DFT results

Mg₃N₂ in #194 | r²SCAN | highest phonon frequency: 731 cm-1 | highest longitudinal phonon frequency at gamma: 731 cm-1 | mean phonon frequency: 383 cm-1 | Debye temperature of the mean phonon frequency: 735 K | widest phonon gap: 13 cm-1 | zero point energy: 71.3 meV/atom
Ag₂Hg₂SiTeSe₂S₂ in #5 | r²SCAN | net magnetic moment: 0.00 μB/atom